DFT results

Na2Gd6C3F8 in P-3m1 by DFT-PBE => volume of the unit cell (Z = 1) 302.1 Å³, volume per atom 15.90 Å³